Calculated properties

ZrTaGa (space group P4/nmm, no. 129) by SevenNet-l3i5 (machine-learned potential) => unit cell volume (6 atoms) 115.1 Å³
Nb2O5 (space group C2, no. 5) by DFT (r2SCAN) => cell volume V 158.9 Å³, number of atoms in the cell 14